formula  symmetry  theory  result
BaCaMgAsP  Cmc2₁  r2SCAN+rVV10 and r2SCAN  max. longitudinal piezo coefficient e 0.74 C/m2; longitudinal d_max 21.8 pC/N; highest piezoelectric d constant for shear deformation 30.8 pC/N; absolute hydrostatic piezoelectric constant d_h 7.7 pC/N; largest longitudinal open-circuit electric field per unit uniaxial stress 121 mV m/N; max. coupling kt² 6.2 %
Na₂ZnSi₂O₆  Fdd2  r²SCAN  max. longitudinal piezo coefficient e 0.76 C/m2; longitudinal d_max 8.4 pC/N; highest piezoelectric d constant for shear deformation 18.9 pC/N; absolute hydrostatic piezoelectric constant d_h 5.2 pC/N; largest longitudinal open-circuit electric field per unit uniaxial stress 147 mV m/N; max. coupling kt² 9.1 %
melilite-type Ba₂MgGe₂O₇  -  r²SCAN  max. longitudinal piezo coefficient e 0.08 C/m2; longitudinal d_max 1.2 pC/N; highest piezoelectric d constant for shear deformation 4.1 pC/N; absolute hydrostatic piezoelectric constant d_h 0.0 pC/N; largest longitudinal open-circuit electric field per unit uniaxial stress 15.3 mV m/N; max. coupling kt² 0.1 %
Sr₃GeSe₄  Pmn2₁  r2SCAN+rVV10 and r2SCAN  max. longitudinal piezo coefficient e 1.82 C/m2; absolute hydrostatic piezoelectric constant d_h 1.8 pC/N; largest longitudinal open-circuit electric field per unit uniaxial stress 129 mV m/N
ordered ZnSiSb₀.₅As₁.₅  C2  r²SCAN  max. longitudinal piezo coefficient e 0.13 C/m2; longitudinal d_max 1.1 pC/N; highest piezoelectric d constant for shear deformation 3.0 pC/N; absolute hydrostatic piezoelectric constant d_h 0.0 pC/N; largest longitudinal open-circuit electric field per unit uniaxial stress 9.2 mV m/N; max. coupling kt² 0.1 %
B₄C  Cm  r²SCAN  max. longitudinal piezo coefficient e 0.31 C/m2; longitudinal d_max 0.9 pC/N; highest piezoelectric d constant for shear deformation 1.8 pC/N; absolute hydrostatic piezoelectric constant d_h 0.2 pC/N; largest longitudinal open-circuit electric field per unit uniaxial stress 12.3 mV m/N; max. coupling kt² 0.3 %